Simulation summary

half-Heusler ZrRhBi by r²SCAN -> relative total energy ΔE of the ZrBeSi-type polymorph 381 meV/atom